Cd2CaS3 [C2/m] | GGA-PBEsol | mean electron mass: 0.42 m_e
In3PSb2 [Imm2] | mTASK | mean electron mass: 0.04 m_e
sodium iron(III) sulfate [C2/m] | r²SCAN+U | mean electron mass: 49.00 m_e
BeZn3Te3S [R3m] | HISS+SOC | mean electron mass: 0.26 m_e
AlGaCa2O5 [Cmc21] | r²SCAN | mean electron mass: 0.40 m_e
NbLiS3 [R-3] | SCAN+rVV10 | mean electron mass: 1.00 m_e
K2Ac2RhO7 [R-3c] | r²SCAN | mean electron mass: 4.80 m_e
Bi2SnO5 [Cmc21] | GGA-PBEsol | mean electron mass: 0.49 m_e
langasite-type BNGS | r²SCAN | mean electron mass: 1.50 m_e
SnRh2Na2O6 [C2/m] | r²SCAN | mean electron mass: 2.20 m_e
ZnHg2MgTe4 [Pmm2], ε = -3% along [001], all other strain components zero | HSE | mean electron mass: 0.09 m_e
Rh4InLiO8 [F-43m] | r²SCAN | mean electron mass: 0.54 m_e
TiFeBi2O6 [Pm] | r²SCAN+U | mean electron mass: 0.41 m_e
Pb3Bi2Te6 [R-3m] | r²SCAN+rVV10 | mean electron mass: 0.40 m_e
ReAcSr2O6 [P-1] | r²SCAN | mean electron mass: 1.50 m_e
Na2HgTe2 [Ibam] | r²SCAN+rVV10 | mean electron mass: 0.34 m_e
C32H22O2 [P-1] | r²SCAN+rVV10 | mean electron mass: 2.20 m_e
K4FrBr5 [Immm] | r²SCAN+rVV10 | mean electron mass: 0.39 m_e
La2PdO4 [P4/ncc] | r²SCAN | mean electron mass: 2.20 m_e
RbKSn2Bi2 [P3m1] | r²SCAN+rVV10 | mean electron mass: 0.17 m_e
Zn2Cd3S2Te3 [R3m] | r²SCAN | mean electron mass: 0.12 m_e
Na3BrCl2 [P-3m1] | r²SCAN | mean electron mass: 0.39 m_e
AuCs2HI6 [I4/mmm] | r²SCAN+rVV10 | mean electron mass: 0.75 m_e
MgZn2F6 [P-31m] | GGA-PBEsol | mean electron mass: 0.48 m_e
PuLa2K3S6 [C2/m] | r²SCAN+rVV10 | mean electron mass: 30.00 m_e
LiLuH4 [I41/a] | HSE | mean electron mass: 0.49 m_e
RuBi2O6 [C2/m] | r²SCAN | mean electron mass: 3.00 m_e
K4SrP2S8 [Ibam] | r²SCAN+rVV10 | mean electron mass: 2.70 m_e
C12H30I4N2 [C2/m], under 3 GPa pressure | HISS+SOC | mean electron mass: 1.81 m_e
Pb4SnSeTe4 [I4/mmm] | SCAN+rVV10 | mean electron mass: 0.20 m_e
Cr2InAlO8 [P-3m1] | GGA-PBEsol (remark: doubtful) | mean electron mass: 1.60 m_e
SrNaSbCl6 [P312], constrained to the NaCaSbCl6 lattice | LDA (remark: doubtful) | mean electron mass: 1.87 m_e